Task: estimate the DFT (r2SCAN) result for monoclinic InGaBSb₃ in Cm.
Answer: volume of the conventional unit cell (Z = 2) 320.1 Å³

Q: What does AM05 give for Nb2C in P-3m1?
A: The volume of the conventional unit cell is 41.39 Å³ and the number of atoms in the cell is 3.

Q: What does AFQMC give for zinc-blende cadmium monosulfide in F-43m?
A: The volume of the conventional unit cell (Z = 4) is 199.5 Å³.

Q: What does CHGNet 0.3.0 (machine-learned potential) give for B2 SrCd?
A: The volume of the conventional unit cell (2 atoms) is 67.74 Å³.

Q: What does r²SCAN+rVV10 give for orthorhombic WMoO₄ in Amm2?
A: The volume of the conventional unit cell is 137.2 Å³ and the number of formula units Z is 2.

Q: What does PET-OMAD-S (machine-learned potential) give for fluorite-type platinum dialuminide?
A: The volume of the conventional unit cell is 204.9 Å³ and the number of formula units Z is 4.

Q: What does DFT-PBEsol give for tetragonal Ru₂RhCo₄Ni in P4/mmm?
A: The volume of the conventional unit cell (Z = 1) is 91.08 Å³.

Q: What does DFT-PBEsol give for rhombohedral Ti₂GaC in R3m?
A: The volume of the conventional unit cell (hexagonal axes, 12 atoms) is 160.3 Å³.